Calculated properties

| Crystal | Symmetry | Method | Remark | Result |
|---|---|---|---|---|
| ZrS2 | Fm-3m | GFN1-xTB (tight binding) | - | cell volume V 245.0 Å³; number of formula units Z 4 |
| FeMnPd6 | P4/mmm | GGA-PBEsol | - | unit cell volume 113.0 Å³; number of formula units Z 1 |
| AlO4ScZn | R3m | r²SCAN | - | unit-cell volume (hexagonal axes) 226.5 Å³; number of atoms in the cell 21 |
| 3R-moly disulfide | - | HSE06+D3 | - | cell volume V (hexagonal axes, Z = 3) 149.2 Å³ |
| CdLaSi | Cmcm | r²SCAN | - | unit cell volume (Z = 4) 301.4 Å³; volume per atom 25.11 Å³ |
| Ge4Si | C2/m | PET-MAD-S 1.6 (machine-learned potential) | - | unit cell volume 446.0 Å³; number of formula units Z 4 |
| Se3Sn2Te | P3m1 | BEEF-vdW | - | unit-cell volume 186.0 Å³; number of formula units Z 1 |
| AgAlO8Se2 | P-3 | r²SCAN | - | unit-cell volume 150.4 Å³; number of atoms in the cell 12 |
| ClLiO2 | P42/ncm | rev-vdW-DF2 | - | cell volume V 224.3 Å³; number of formula units Z 4 |
| ordered Sc0.625In0.375N | Pmmm | r²SCAN0 | - | cell volume (16 atoms) 187.0 Å³; volume per atom 11.69 Å³ |
| Ge2H2Si5 | Cmcm | r²SCAN+D4 | - | unit-cell volume 663.8 Å³; number of formula units Z 4; volume per atom 18.44 Å³ |
| HgK2P2Rb2 | R-3m | PBEsol+D3 | - | unit cell volume (hexagonal axes) 745.5 Å³; number of formula units Z 3; volume per atom 35.50 Å³ |
| O4SbSc | P21/c | GGA-PBE | - | volume of the unit cell (Z = 2) 146.6 Å³ |
| tetragonal zirconium oxide sulfide | - | HSE | - | volume of the conventional unit cell 81.42 Å³; number of formula units Z 2 |
| CdIn4MgY6 | P4/mmm | GGA-PBEsol | - | cell volume V 306.3 Å³; number of formula units Z 1 |
| C8H10N4OS2 | P21 | r²SCAN+rVV10 | - | conventional cell volume 507.5 Å³; number of formula units Z 2 |
| Cu2S3Si5Zr4 | P4mm | r²SCAN+rVV10 | - | conventional cell volume (14 atoms) 225.1 Å³ |
| YNiPb | Pnma | r²SCAN | - | unit cell volume (12 atoms) 253.3 Å³ |
| V5MnRu4 | P4/mmm | r²SCAN | - | unit cell volume (10 atoms) 133.6 Å³ |
| CuMg2O3 | Immm | r²SCAN+U | - | unit-cell volume (12 atoms) 112.1 Å³ |
| Hg2PbS2Se | I-4m2 | PBE+D3(BJ) | - | unit cell volume 362.4 Å³; number of atoms in the cell 12 |
| FeO6RuSr2 | C2/m | r²SCAN+U | - | unit cell volume 241.6 Å³; number of atoms in the cell 20 |
| Mo2O6TaTi | R3 | r²SCAN | doubtful: a missing or small moment may come from starting with too little spin, or none | cell volume V (hexagonal axes, Z = 3) 325.6 Å³ |
| AgCu3O4 | Pmmm | r²SCAN | - | conventional cell volume 92.85 Å³; number of formula units Z 1; volume per atom 11.61 Å³ |
| CuInSiTe4 | I-4 | LDA | - | volume of the conventional unit cell 418.4 Å³; number of formula units Z 2 |
| CsCl-type IrY | - | LDA | - | cell volume 37.76 Å³; number of atoms in the cell 2 |
| GeO8SnZr2 | I-4 | PET-MAD-S 1.6 (machine-learned potential) | - | volume of the unit cell 263.6 Å³; number of formula units Z 2 |
| Nb8Ni2SiSn | P422 | SevenNet-0 (machine-learned potential) | - | unit cell volume (12 atoms) 204.4 Å³ |
| PdRh2 | Immm | GGA-PBEsol | - | volume of the conventional unit cell (6 atoms) 83.03 Å³; volume per atom 13.84 Å³ |
| zinc blende beryllium telluride | - | LAK | - | unit cell volume 187.1 Å³; number of formula units Z 4 |
| AsLa2Pt | Cmcm | r²SCAN | - | unit-cell volume 440.9 Å³; number of formula units Z 4 |
| AsGaGe15Hf7O48 | P1 | r²SCAN | - | cell volume V (72 atoms) 987.1 Å³ |